hexagonal Ge2Bi2Te5 (space group P-3m1, no. 164) by r2SCAN+rVV10 → cell volume (Z = 1) 280.6 Å³, volume per atom 31.18 Å³